FeNi2 [#164]
functional: BEEF-vdW
unit cell volume: 34.02 Å³
number of formula units Z: 1

WSSe [P-6m2]
functional: PBE+D3(BJ)
conventional cell volume (Z = 2): 111.5 Å³

C3H10Cl2N2O4 [#2]
functional: r2SCAN+rVV10
unit cell volume: 394.8 Å³
number of formula units Z: 2
volume per atom: 9.400 Å³

O4SiTi3 [#44]
functional: GFN1-xTB (tight binding)
conventional cell volume (Z = 2): 149.4 Å³

Ag2AuSn3 [#194]
functional: GGA-PBEsol
volume of the unit cell: 269.3 Å³
number of formula units Z: 2

zinc-blende InP [F-43m]
functional: LAK
volume of the conventional unit cell (Z = 4): 213.5 Å³
volume per atom: 26.69 Å³

SSeSn4Te2 [#166]
functional: r2SCAN+rVV10
cell volume (hexagonal axes): 681.3 Å³
number of atoms in the cell: 24

Ir4Rh [#87]
functional: PET-OMat-S (machine-learned potential)
unit cell volume (10 atoms): 144.0 Å³
volume per atom: 14.40 Å³

orthorhombic GeNi
functional: SevenNet-0 (machine-learned potential)
conventional cell volume (8 atoms): 109.2 Å³
volume per atom: 13.65 Å³

Lu2O3 [#206]
functional: r2SCANh
unit cell volume: 1110 Å³
number of atoms in the cell: 80

AsCl9Cs3Sb [#156]
functional: PET-OMat-S (machine-learned potential)
cell volume V (14 atoms): 482.4 Å³

AsCaP2 [#2]
functional: r²SCAN
unit cell volume (8 atoms): 170.4 Å³

AcAg2As4La [#8]
functional: r2SCAN+rVV10
unit cell volume: 373.4 Å³
number of formula units Z: 2

PtS6SnTi [#146]
functional: HSE06+D3
unit cell volume (hexagonal axes): 568.2 Å³
number of atoms in the cell: 27

PdS2Cl6 [P-1]
functional: r2SCAN+D3(BJ)
unit cell volume (9 atoms): 227.4 Å³

Ag2ZnSnS4 [Fmm2]
functional: WC
cell volume (32 atoms): 726.8 Å³